Calculated properties

compound & space group & system & functional & remark & effective mass of electrons [m0] \\
\hline
BaSrGa4O8 & Imm2 & - & r²SCAN & - & 0.38 \\
C18H12N4 & P-1 & - & PBEsol+D3 & - & 1.37 \\
Ti2Pt2GePb & R3m & - & GGA-PBEsol & - & 0.67 \\
InSiS3 & P-31m & - & DFT-LDA & - & 0.18 \\
Ba3SrNb2O9 & P-3m1 & -1.2% uniaxial strain along [11-20] & MS-PBEl & doubtful: the result may have an error that comes from the set-up or the analysis & 0.83 \\
loellingite FeAs2 & - & - & r²SCAN & - & 1.40 \\
RbCuAuCl6 & P1 & - & r2SCAN+rVV10 & - & 13.00 \\
CaLi4As2 & C2/m & - & GGA-PBEsol & doubtful & 0.38 \\
Sr3Co2WO9 & C2/m & - & r2SCAN+U & - & 2.80 \\
Ta2Pd3S8 & Pbam & - & r²SCAN & - & 0.78 \\
C6H4INO & P21 & - & DFT-LDA & - & 2.59 \\
CaInAlCl4F2 & C2 & - & optPBE-vdW & - & 1.45 \\
Au2SnS2Se & Cmc21 & - & DFT-LDA & - & 0.27 \\
CaY2Se4 & Pnma & - & r2SCAN+rVV10 & - & 0.47 \\
Cs2HgGeSe4 & I-42m & - & HSE & - & 0.28 \\
SrSnO3 & Imma & +1% biaxial strain in the (100) plane & mBJ & - & 0.36 \\
Al2SiS & I-42d & - & r²SCAN & - & 0.41 \\
Ga2SeSTe & Cc & - & mTASK & - & 0.50 \\
K3PbIrO6 & R-3c & - & r²SCAN & - & 11.00 \\
Cs7Fe4F15 & P21/c & - & r2SCAN+U & - & 0.53 \\
SnPtO4 & Cmmm & - & TASK & - & 0.29 \\
CaTiO3 & P4/mbm & - & GGA-PBEsol & - & 0.56 \\
C19H14NOPS & P-1 & - & r2SCAN+rVV10 & - & 21.00 \\
CsPrTiSe4 & P21/m & - & r2SCAN+rVV10 & - & 2.10 \\
CoPS & Pmn21 & - & mBJ & - & 0.83 \\
Na6FeS4 & P63mc & - & r²SCAN & - & 12.00 \\
CsK2PuO5 & Immm & - & r²SCAN & - & 5.40 \\
FeP2O7 & P21 & - & r2SCAN+U & - & 3.50 \\
Ag2PdF6 & P42/mnm & - & r²SCAN & - & 1.40 \\
Mg2HgZnSe4 & Pmm2 & - & r²SCAN & - & 0.15 \\
KNaSb2O4 & C2 & - & r²SCAN & - & 0.72 \\
Cs2Li2CdCl6 & C2/m & - & r2SCAN+rVV10 & - & 0.52 \\